r2SCAN+rVV10 gives Mo3Se2S4 (P-6m2, hexagonal) a nearest neighbours (Mo–S) of 2.41 Å and a nearest neighbours (Mo–Se) of 2.51 Å. r2SCAN meta-GGA gives SrNiGa2 (Cmcm, orthorhombic) an elastic constant (C11) of 141 GPa, an elastic constant (C12) of 32.4 GPa, an elastic constant (C13) of 52.4 GPa, an elastic constant (C22) of 84.2 GPa, an elastic constant (C23) of 35.4 GPa and an elastic constant (C33) of 119 GPa. DFT-LDA gives Y3Pd(100) surface (Pnma, orthorhombic) (7.0 Å thin film) (remark: doubtful: it includes the strain energy of another functional's geometry) a surface energy of 1.52 J/m². r2SCAN meta-GGA predicts that Zr4Pd2O (Fd-3m) (remark: the magnetic order is undecided) has a largest atomic moment of 0.10 μB, a magnetisation of 0.08 T, a size of the spin polarisation at Fermi level of 44 % and a lead of parallel spins over the best other order of 1 meV per magnetic atom. r2SCAN+rVV10 predicts that Ge2P2S6 (Pc, monoclinic) has a shear modulus of 12.1 GPa, a Young's modulus of 29.6 GPa, a Poisson ratio of 0.22, a density of 2.91 g/cm³, a hydrostatic bulk modulus of 15.5 GPa and a universal anisotropy index of 2.3. r2SCAN meta-GGA predicts that BaSr4Au2O8 (I4/mmm, tetragonal) has a gap slope with pressure of 7.7 meV/GPa, a calculated gap slope with log volume of -0.76 eV, a calculated least direct gap slope with log volume of -0.76 eV and a hydrostatic bulk modulus of 98.5 GPa. r2SCAN+U gives CuIrAsO6 (C2/c, monoclinic) a mean Bader charge (Cu) of 1.34 e, a mean Bader charge (Ir) of 2.06 e, a mean Bader charge (As) of 2.81 e and a mean Bader charge (O) of -1.03 e. r2SCAN meta-GGA gives Ag2CoSnS4 (I-4, tetragonal) ((001) plane strained biaxially by +0.5%) a volume of 22.6 Å³ per atom. r2SCAN meta-GGA gives orthorhombic LaYO3 (Pnma) an elongation of the equilibrium shape of 1.03, a flatness of the equilibrium shape of 1.06, a mean surface energy of the equilibrium shape of 1.163 J/m², a formation energy of a 5 nm particle of -3.619 eV per atom and a sphericity of the equilibrium shape of 0.93. HSE06 hybrid DFT gives In4P6N12S (Cm, monoclinic) an electronic permittivity of 5.23, a refractive index of 2.29, a birefringence of 0.096, a reflectance below the gap of 0.153 and an electronic polarisability of 43.4 Å³ per formula unit. r2SCAN meta-GGA predicts that ordered CuAlSe1.5S0.5 (C2, monoclinic) has a percent change of axes for 1 percent of volume (a) of 0.31, a percent change of axes for 1 percent of volume (b) of 0.35 and a percent change of axes for 1 percent of volume (c) of 0.35. Boltzmann equation in the hybrid HSE06 gives Hf2TiO6 (P42/mnm, tetragonal) (temperature: 300) a mean lattice thermal conductivity in HSE06 at 300 K of 7.4 W/(m K), a lattice thermal conductivity in its worst direction at 300 K by the Boltzmann equation in HSE06 of 7.08 W/(m K), a ratio of the best direction's lattice thermal conductivity to the worst's at 300 K by the Boltzmann equation in HSE06 of 1.14, a mean width of the phonons, as a share of their frequency, at 300 K by the Boltzmann equation in HSE06 of 3.14 % and a share of the lattice thermal conductivity that is tunnelling between modes at 300 K by the Boltzmann equation in HSE06 of 7.81 %. r2SCAN meta-GGA gives WFeB4 (P-6m2, hexagonal) a density of 8.97 g/cm³. r2SCAN meta-GGA gives HfV2Fe9 (R-3m) a plasma frequency of 2.72 eV, a rms Fermi velocity of 2.90 ×10⁵ m/s, a resistivity times mean free path of 23.3 ×10⁻¹⁶ Ω m², a lowest plasma frequency of 2.71 eV, a highest plasma frequency of 2.74 eV and a resistivity times mean free path along best axis of 21.8 ×10⁻¹⁶ Ω m². r2SCAN meta-GGA predicts that C15 NbCr2(110) surface (Fd-3m, cubic) (terminated by Cr over NbCr and, on the other side, terminated by NbCr over Cr) has a mean surface energy of 3.29 J/m² and a mean tensile surface stress averaged over directions of 3.3 N/m. r2SCAN+rVV10 shifted to the HSE06 gap predicts that C10H9AuBrNS (P-1, triclinic) has a refractive index at long wavelengths of 1.93, an electronic permittivity of 3.71, a refractive index at 589 nm of 2.00, a birefringence at long wavelengths of 0.468, a birefringence at 589 nm of 0.545 and a Abbe number of 17.